Computed values

1. MoSi in Pnma: r²SCAN per-atom electron population of the occupied Mo(4d) states 5.6, occupied Mo 4d band centre relative to EF -2.82 eV, per-atom electron population of the occupied Si(3p) states 2.6, occupied Si 3p band centre relative to EF -4.51 eV
2. CsRb2CeI8 in P2/m: r2SCAN+rVV10 per-atom electron population of the occupied I(5p) states 5.3, occupied I 5p band centre relative to EF -1.95 eV
3. KPbBeBr5 in C2/c: r2SCAN+rVV10 per-atom electron population of the occupied K(3p) states 6.0, occupied K 3p band centre relative to the VBM -12.60 eV, per-atom electron population of the occupied Pb(6s) states 2.0, occupied Pb 6s band centre relative to the VBM -6.54 eV, per-atom electron population of the occupied Pb(6p) states 1.4, per-atom electron population of the occupied Br(4p) states 5.4
4. Pb2TiO(SeO3)2ClF in P21: r²SCAN per-atom electron population of the occupied Se(4p) states 2.1, occupied Se 4p band centre relative to the VBM -4.80 eV, per-atom electron population of the occupied Cl(3p) states 5.5, occupied Cl 3p band centre relative to the VBM -1.47 eV, per-atom electron population of the occupied O(2p) states 4.9, occupied O 2p band centre relative to the VBM -2.70 eV
5. C4H4N6O2 in P21/c: r2SCAN+rVV10 per-atom electron population of the occupied N(2p) states 3.4, occupied N 2p band centre relative to the VBM -5.04 eV
6. C3H2CuN7 in P21/c: r2SCAN+rVV10 per-atom electron population of the occupied H(1s) states 0.5, occupied H 1s band centre relative to the VBM -8.59 eV
7. LaRh2GeN in Cmcm: r²SCAN per-atom electron population of the occupied Ge(4s) states 1.4, occupied Ge 4s band centre relative to EF -9.52 eV, per-atom electron population of the occupied Ge(4p) states 2.6, occupied Ge 4p band centre relative to EF -3.88 eV, per-atom electron population of the occupied N(2p) states 3.9, occupied N 2p band centre relative to EF -4.02 eV
8. La2Hf2O5S2 in I4/mmm: r²SCAN per-atom electron population of the occupied O(2p) states 4.9, occupied O 2p band centre relative to the VBM -3.25 eV, per-atom electron population of the occupied S(3p) states 4.7, occupied S 3p band centre relative to the VBM -1.31 eV
9. RbAg5Cl8 in P-1: r2SCAN+rVV10 per-atom electron population of the occupied Rb(4p) states 6.0, occupied Rb 4p band centre relative to the VBM -10.14 eV, per-atom electron population of the occupied Ag(4d) states 9.7, occupied Ag 4d band centre relative to the VBM -2.65 eV, per-atom electron population of the occupied Cl(3p) states 5.5, occupied Cl 3p band centre relative to the VBM -2.87 eV
10. CsLaCo2Br8 in R-3: r2SCAN+U+rVV10 per-atom electron population of the occupied Cs(5p) states 6.0, occupied Cs 5p band centre relative to the VBM -6.80 eV, per-atom electron population of the occupied La(5d) states 1.6, per-atom electron population of the occupied La(4f) states 0.2, occupied La 4f band centre relative to the VBM -1.59 eV, per-atom electron population of the occupied Co(3d) states 7.3
11. Li3Ni3IO8 in R-3m: r2SCAN+U per-atom electron population of the occupied Ni(3d) states 8.2, occupied Ni 3d band centre relative to the VBM -3.10 eV, per-atom electron population of the occupied I(5p) states 1.4, occupied I 5p band centre relative to the VBM -7.91 eV, per-atom electron population of the occupied O(2p) states 5.1, occupied O 2p band centre relative to the VBM -3.70 eV
12. Li2Rh2GeO6 in C2/m: r²SCAN per-atom electron population of the occupied Rh(4d) states 7.3, occupied Rh 4d band centre relative to the VBM -2.33 eV, per-atom electron population of the occupied Ge(4s) states 0.7, occupied Ge 4s band centre relative to the VBM -8.13 eV, per-atom electron population of the occupied Ge(4p) states 0.9, occupied Ge 4p band centre relative to the VBM -6.25 eV
13. PdSnAs in P21/c: r²SCAN per-atom electron population of the occupied As(4s) states 1.7, occupied As 4s band centre relative to EF -11.08 eV, per-atom electron population of the occupied As(4p) states 3.5, occupied As 4p band centre relative to EF -3.33 eV
14. Y3Rh2PtSn3 in P-62m: r²SCAN per-atom electron population of the occupied Y(4d) states 2.1, occupied Y 4d band centre relative to EF -2.40 eV, per-atom electron population of the occupied Rh(4d) states 8.5, occupied Rh 4d band centre relative to EF -2.22 eV, per-atom electron population of the occupied Pt(5d) states 9.0, occupied Pt 5d band centre relative to EF -3.84 eV
15. Ti4CuAu in P4/mmm: r²SCAN per-atom electron population of the occupied Ti(3d) states 2.9, occupied Ti 3d band centre relative to EF -1.43 eV, per-atom electron population of the occupied Cu(3d) states 9.7, occupied Cu 3d band centre relative to EF -3.52 eV, per-atom electron population of the occupied Au(5d) states 9.6, occupied Au 5d band centre relative to EF -5.36 eV
16. Al19CrO30 in P1: r2SCAN+U per-atom electron population of the occupied Al(3p) states 0.7, occupied Al 3p band centre relative to the VBM -4.77 eV, per-atom electron population of the occupied Cr(3d) states 4.1, occupied Cr 3d band centre relative to the VBM -1.90 eV, per-atom electron population of the occupied O(2p) states 5.2, occupied O 2p band centre relative to the VBM -3.54 eV
17. Ba2AmSbO6 in R-3: r²SCAN per-atom electron population of the occupied Ba(5p) states 5.9, occupied Ba 5p band centre relative to the VBM -13.06 eV, per-atom electron population of the occupied Am(6d) states 1.3, occupied Am 6d band centre relative to the VBM -4.50 eV, per-atom electron population of the occupied Am(5f) states 6.3, occupied Am 5f band centre relative to the VBM -0.84 eV
18. C14H12AgN3O5 in P-1: r2SCAN+rVV10 per-atom electron population of the occupied Ag(4d) states 9.9, occupied Ag 4d band centre relative to the VBM -1.58 eV, per-atom electron population of the occupied C(2p) states 2.6, occupied C 2p band centre relative to the VBM -5.39 eV, per-atom electron population of the occupied O(2p) states 4.3, occupied O 2p band centre relative to the VBM -4.19 eV
19. Ba3PdTe2O9 in P-3m1: r²SCAN per-atom electron population of the occupied Te(5p) states 1.4, occupied Te 5p band centre relative to EF -6.98 eV, per-atom electron population of the occupied O(2p) states 5.0, occupied O 2p band centre relative to EF -4.13 eV
20. Y7RuBr12 in R-3: r2SCAN+rVV10 per-atom electron population of the occupied Y(4d) states 1.8, occupied Y 4d band centre relative to EF -3.39 eV, per-atom electron population of the occupied Ru(4d) states 7.3, occupied Ru 4d band centre relative to EF -2.50 eV, per-atom electron population of the occupied Br(4p) states 5.4, occupied Br 4p band centre relative to EF -5.51 eV
21. Gd2Sc2Tl2O in I4/mmm: r²SCAN per-atom electron population of the occupied Gd(5d) states 1.9, occupied Gd 5d band centre relative to EF -2.08 eV, per-atom electron population of the occupied Gd(4f) states 7.0, occupied Gd 4f band centre relative to EF -5.84 eV, per-atom electron population of the occupied Sc(3d) states 1.7, occupied Sc 3d band centre relative to EF -2.37 eV
22. barium dysprosium niobate in Fm-3m: r²SCAN per-atom electron population of the occupied O(2p) states 5.1, occupied O 2p band centre relative to the VBM -1.65 eV
23. Sr2RhIr3Sn4 in P-4m2: r²SCAN per-atom electron population of the occupied Rh(4d) states 8.6, occupied Rh 4d band centre relative to EF -2.38 eV, per-atom electron population of the occupied Ir(5d) states 8.3, occupied Ir 5d band centre relative to EF -2.52 eV, per-atom electron population of the occupied Sn(5s) states 1.4, occupied Sn 5s band centre relative to EF -7.96 eV
24. GdLu7O12 in I212121: r²SCAN per-atom electron population of the occupied Gd(5d) states 1.2, occupied Gd 5d band centre relative to the VBM -2.58 eV, per-atom electron population of the occupied Gd(4f) states 7.1, occupied Gd 4f band centre relative to the VBM -1.99 eV, per-atom electron population of the occupied Lu(5d) states 1.2, occupied Lu 5d band centre relative to the VBM -2.59 eV